Computed values

- CsRbSe (P4/nmm, no. 129): r2SCAN+rVV10 volume of the unit cell (Z = 2) 271.9 Å³
- Mo3Ga2 (P4/mbm, no. 127): r²SCAN volume of the unit cell 151.4 Å³, number of formula units Z 2
- SrYCoO4 (P1, no. 1): r2SCAN+U volume of the unit cell 332.4 Å³, number of formula units Z 4, volume per atom 11.87 Å³
- ZnCdGe2P3As (P1, no. 1): GGA-PBEsol volume of the unit cell 172.6 Å³, number of formula units Z 1
- Mn3Fe5 (R32, no. 155): HSE volume of the unit cell (hexagonal axes) 349.7 Å³, number of formula units Z 3, volume per atom 14.57 Å³
- ScMn2P2 (I4/mmm, no. 139): GGA-PBEsol volume of the unit cell 129.4 Å³, number of atoms in the cell 10
- WGeSi (Cm, no. 8): r²SCAN volume of the unit cell (Z = 8) 341.4 Å³
- Ba4FeNbO8 (P2_1/c, no. 14): r2SCAN+U volume of the unit cell (56 atoms) 944.7 Å³, volume per atom 16.87 Å³
- 1T-zirconium disulfide (P-3m1, no. 164): GGA-PBEsol volume of the unit cell 67.17 Å³, number of atoms in the cell 3
- Hg2SeTe (P3m1, no. 156): DFT-LDA volume of the unit cell 124.0 Å³, number of formula units Z 1, volume per atom 31.01 Å³
- K3TiCl2F4 (Pmna, no. 53): r2SCAN+U volume of the unit cell (20 atoms) 401.4 Å³
- LaRh2Ge2 (I4/mmm, no. 139): GGA-PBE volume of the unit cell 190.4 Å³, number of formula units Z 2, volume per atom 19.04 Å³
- Ga3PAs2 (I-4m2, no. 119): PW91 volume of the unit cell 275.7 Å³, number of formula units Z 2
- CdZn2SeTe2 (Imm2): HSE volume of the unit cell (Z = 2) 347.5 Å³
- antiperovskite Ti3InN: SCAN volume of the unit cell 72.76 Å³, number of atoms in the cell 5
- Cr2CdC (R3m, no. 160): HISS (remark: doubtful: the cell isn't fully relaxed) volume of the unit cell (hexagonal axes) 158.5 Å³, number of formula units Z 3
- Ta2Au2C (R-3m, no. 166): GGA-PBEsol volume of the unit cell (hexagonal axes, Z = 3) 225.7 Å³
- CuO (P4/nmm): rev-vdW-DF2 volume of the unit cell (Z = 2) 47.29 Å³
- Mg2Cd4Se2S3Te (Cm): PET-OMAD-S (machine-learned potential) volume of the unit cell 639.7 Å³, number of atoms in the cell 24
- RhPtZn2 (Fm-3m, no. 225): r²SCAN volume of the unit cell 218.1 Å³, number of atoms in the cell 16
- LaZn3Ga (I4mm, no. 107): r²SCAN volume of the unit cell (10 atoms) 194.1 Å³, volume per atom 19.41 Å³
- Hf2WMo2C5 (R-3m, no. 166): GGA-PBEsol volume of the unit cell (hexagonal axes, 30 atoms) 328.1 Å³, volume per atom 10.94 Å³
- Ag2CuTaTe4 (P-42m, no. 111): DFT-LDA volume of the unit cell (8 atoms) 220.9 Å³, volume per atom 27.61 Å³
- In3GaP3As (Cm): r²SCAN volume of the unit cell (16 atoms) 398.9 Å³